First-principles data

Within r²SCAN, 6H-perovskite Ba$_{3}$InRu$_{2}$O$_{9}$ is found to have a bulk modulus of 134 GPa.
AgBi3S6 (P-1) was studied in DFT-LDA, where its lowest optical phonon at the zone centre (negative if imaginary) equals 28.29 cm⁻¹.
monoclinic CrCl$_{3}$ was studied in HSE, where its formation energy equals -1.45 eV/atom. Experiment gives it a formation enthalpy of -136.2 kcal/mol, or -1.477 eV/atom (violet form).
Within r2SCAN+rVV10, the MoB$_{2}$S$_{4}$ (10-11) surface (P-6, No. 174) (remark: may be polar) is found to have a surface energy of 1.21 J/m2.
Within r²SCAN, SrAu6Bi2 (Immm) is found to have an absorption of a small sphere in water (400 to 700 nm) of 14 μm²/μm³ and an absorption of a small sphere in water (700 to 1350 nm) of 5.6 μm²/μm³.
Co$_{2}$PdSe$_{4}$ (P-1, No. 2) (C2/m-ordered) was studied in r²SCAN, where its lattice constant a equals 3.563 Å, its lattice constant b equals 6.135 Å, its lattice constant c equals 6.629 Å, its density equals 7.230 g/cm³ and its mean distance to the nearest neighbour equals 2.400 Å.
ZrV2C2 (R-3m) was studied in HSE, where its volume equals 11.6 Å³/atom.
LiAu$_{5}$Al (P4/mmm, No. 123) was studied in PET-OMat-S (machine-learned potential), where its elastic constant C44 equals 45.07 GPa, its Poisson's ratio (Hill average) equals 0.399, its longitudinal speed of sound in a polycrystal equals 3.082 km/s, its transverse speed of sound in a polycrystal equals 1.265 km/s and its elastic Debye temperature equals 163.5 K.
Within r2SCAN on a learned potential's paths, Pd vacancy ($\mathrm{V_{Pd}}$) diffusion in ScMg$_{2}$Pd$_{5}$ (I4/mmm, No. 139) (path: the easiest that leads in all three directions) is found to have a migration barrier in all three directions of 3.23 eV.
Re$_{2}$Al (I4/mmm, No. 139) was studied in revPBE+D3, where its formation energy equals -0.29 eV/atom.
Within Boltzmann equation in PET-MAD, on a structure that the potential relaxed and DFT didn't, MgRuGe (I4mm, No. 107) (temperature: 300) is found to have a share of the lattice thermal conductivity that is tunnelling between modes at 300 K by the Boltzmann equation in a learned potential of 0.91 %, a share of the heat-carrying phonons' scattering that is by four-phonon collisions at 300 K by the Boltzmann equation in a learned potential of 5.1 %, a free path beyond which half of the heat is carried at 300 K by the Boltzmann equation in a learned potential of 15.9 nm, a lattice thermal conductivity along a at 300 K by the Boltzmann equation in a learned potential of 11.48 W/(m K), a lattice thermal conductivity along b at 300 K by the Boltzmann equation in a learned potential of 11.48 W/(m K) and a lattice thermal conductivity along c at 300 K by the Boltzmann equation in a learned potential of 5.27 W/(m K).
Li3N (P6/mmm) was studied in r2SCAN+SOC, where its undoped conductivity over relaxation time (a, 900 K) equals 0.0013 ×10¹⁸ per Ω m s and its undoped conductivity over relaxation time (c, 900 K) equals 0.0012 ×10¹⁸ per Ω m s.
AuSiTe (C2/m, No. 12) was studied in r2SCAN+rVV10, where its states at Fermi level with spin-orbit coupling equals 0.30 per eV per atom.
Within r²SCAN, InGaAsBi (P-4m2) is found to have a formation energy of -0.17 eV/atom.
MgCd$_{5}$S$_{2}$Te$_{4}$ (P3m1, No. 156) (1.5 GPa) was studied in PET-OMAD-S (machine-learned potential), where its volume equals 29.7 Å³/atom.
CaIr$_{4}$Sn$_{6}$ (I-42m, No. 121) was studied in r²SCAN, where its interband ε2 (3 eV) equals 20 and its interband ε2 (5 eV) equals 11.
Ba$_{6}$Sb$_{3}$O (Cmc2$_{1}$, No. 36) was studied in r2SCAN+rVV10, where its formation energy equals -1.49 eV/atom.
Within r2SCAN+rVV10, a film of PtCoO$_{2}$(0001) on LaInO$_{3}$(110), lattice match 2 is found to have a shortest distance across of 1.97 Å and an interface dipole of 0.639 eV.
Within DD-RSH-CAM, an O vacancy in Ba$_{7}$SrTi$_{8}$O$_{24}$ (I4mm, No. 107) (8d: 0.25, 0, 0.87) (remark: further charges may be stable; By its imaginary polar vibration the perfect crystal would distort at 0 K, and these numbers are for the undistorted form) is found to have a zero phonon line (hole capture at charge +1) of 3.56 eV, a relaxation energy (hole capture at charge +1) of 1.07 eV and a mean phonon energy (hole capture at charge +1) of 87 meV.
the LiRhF$_{6}$ (10-14) surface (R-3, No. 148) (top layer F, then F, from the bulk band edges) was studied in r²SCAN, where its surface electron affinity equals 8.20 eV.
NaGdCr$_{2}$O$_{8}$ (I-4m2, No. 119) was studied in r²SCAN, where its nearest neighbours (Cr–O) equals 1.64 Å, its nearest neighbours (Gd–O) equals 2.35 Å and its nearest neighbours (Na–O) equals 2.38 Å.
the RbGd$_{2}$H$_{2}$S$_{2}$ (01-18) surface (R-3m, No. 166) was studied in r²SCAN, where its work function equals 2.11 eV.
Ti$_{8}$IrPd$_{3}$ (P4/mmm, No. 123) was studied in r²SCAN, where its elastic constant (C11) equals 256 GPa, its elastic constant (C12) equals 111 GPa, its elastic constant (C13) equals 134 GPa, its elastic constant (C33) equals 189 GPa, its elastic constant (C44) equals 95.5 GPa and its elastic constant (C66) equals 78.3 GPa.
Within r²SCAN, TmPS (Pnma) (at 600 K) is found to have a lattice thermal conductivity within one 100 nm grain (a) of 3.1 W/(m K), a lattice thermal conductivity within one 100 nm grain (b) of 3.4 W/(m K) and a lattice thermal conductivity within one 100 nm grain (c) of 1.2 W/(m K).